Computed values

Ti₃Mn₂In [P4/mmm], (101) surface plane, outermost layer a half-occupied layer of TiIn, subsurface Ti by r²SCAN -> tensile surface stress averaged over directions 2.2 N/m